Crystal; Symmetry; Theory; Result
Ni2CuSn4; R-3m; AM05; conventional cell volume (hexagonal axes, 21 atoms) 389.3 Å³
orthorhombic SnGeO₄; Cmmm, No. 65; r²SCAN; "unit-cell volume 128.6 Å³; number of formula units Z 2"
zinc-blende cadmium telluride; F4̄3m, No. 216; bond-order (force field); "volume of the unit cell 272.7 Å³; number of formula units Z 4"
K2NaLiTe2; P-4m2; r²SCAN; "volume of the conventional unit cell 196.0 Å³; number of atoms in the cell 6"
NaCl-type gallium telluride; -; MACE-MPA-0 (machine-learned potential); "cell volume 207.6 Å³; number of formula units Z 4"
marcasite FeS2; Pnnm; PBEsol; "unit-cell volume (6 atoms) 78.07 Å³; volume per atom 13.01 Å³"
hexagonal BaHgGe; P6̄m2, No. 187; r²SCAN; unit cell volume (Z = 1) 91.71 Å³
double perovskite Ba2ScNbO6; Fm-3m; MACE-MPA-0 (machine-learned potential); "volume of the conventional unit cell 577.4 Å³; number of formula units Z 4"
trigonal Cs₂PtC₂; P3̄m1, No. 164; PET-MAD-S 1.6 (machine-learned potential); "unit cell volume 144.9 Å³; number of atoms in the cell 5; volume per atom 28.97 Å³"
cubic La₃SCl₃; I4₁32, No. 214; r2SCAN+rVV10; "unit cell volume 1534 Å³; number of formula units Z 8; volume per atom 27.40 Å³"
Ga2AlAs2Sb; P3m1; PBE; "cell volume 154.7 Å³; number of formula units Z 1"
tetragonal Er₂Au₂Sn; P4₂/mnm, No. 136; r²SCAN; "conventional cell volume 450.8 Å³; number of atoms in the cell 20"
CsTaB2O6; P-62m; r²SCAN; unit-cell volume (30 atoms) 435.0 Å³
triclinic magnesium metaborate; P1̄, No. 2; r2SCAN+rVV10; "unit cell volume (14 atoms) 134.8 Å³; volume per atom 9.630 Å³"
La2CoCu; P21/m; r²SCAN; "cell volume V 189.7 Å³; number of atoms in the cell 8; volume per atom 23.71 Å³"
Cd3Hg2Te5; R3m; r²SCAN; "conventional cell volume (hexagonal axes) 1060 Å³; number of formula units Z 3"
SnVO2; Cmcm; r2SCAN+U+rVV10; "volume of the unit cell 215.8 Å³; number of formula units Z 4"
Mg2SnSiAs4; I-4; r²SCAN; "unit cell volume 407.6 Å³; number of formula units Z 2"
cubic indium monosulfide; Pm3̄m, No. 221; PBEsol; "volume of the conventional unit cell 39.47 Å³; number of atoms in the cell 2; volume per atom 19.74 Å³"
cubic silver; Fm3̄m, No. 225; PBE; volume of the conventional unit cell (4 atoms) 71.30 Å³
trigonal Sn₃SSe₅; P3m1, No. 156; HSE06+D3(BJ); "volume of the unit cell 217.3 Å³; number of formula units Z 1"
HfMoSi; Fmmm; PBEsol; unit cell volume (Z = 8) 381.0 Å³
monoclinic Ga₂TeS₄; C2/m, No. 12; r2SCAN+D3(BJ); "volume of the unit cell 328.8 Å³; number of atoms in the cell 14"
layered perovskite Ca₃Ti₂O₇; -; r²SCAN; "volume of the conventional unit cell 571.2 Å³; number of formula units Z 4; volume per atom 11.90 Å³"